Simulation summary

LaZnCu4 [F-43m] by LDA → unit cell volume (Z = 4) 351.1 Å³, volume per atom 14.63 Å³
RbCrSnS4 [Pm] by r2SCAN+rVV10 → unit cell volume 177.1 Å³, number of formula units Z 1
TaGaP [P-62m] by PBE → cell volume 143.5 Å³, number of atoms in the cell 9
MnAgAl4 [I4/mmm] by PBE → volume of the conventional unit cell 211.5 Å³, number of atoms in the cell 12
V2Co2Zn [P4/mbm] by r2SCAN → cell volume (Z = 2) 122.5 Å³
HfZr2PtSe8 [P2/m] by rev-vdW-DF2 → unit cell volume (Z = 1) 285.4 Å³, volume per atom 23.78 Å³
Cs2PbGeI6 [Pmc21] by LDA → unit cell volume (Z = 2) 786.3 Å³
LiPtF6 [R-3] by r2SCAN → unit-cell volume (hexagonal axes) 288.5 Å³, number of formula units Z 3
In2GaP3 [Imm2] by LDA → cell volume V (Z = 2) 275.6 Å³
Ag2InCl5 [Cm] by r2SCAN+rVV10 → volume of the conventional unit cell (16 atoms) 411.0 Å³, volume per atom 25.69 Å³
Cd9ZnHg2S12 [Cm] by r2SCAN → unit cell volume 1201 Å³, number of atoms in the cell 48
LaCeIr2Ga6 [Amm2] by PET-OMat-S (machine-learned potential) → cell volume (20 atoms) 398.9 Å³, volume per atom 19.95 Å³